Formula	Theory	E_b [meV Å⁻²]	d_int [angstrom]
2D heterostructure BiITe/In2Se3-tet	r2SCAN+rVV10	11.53	3.618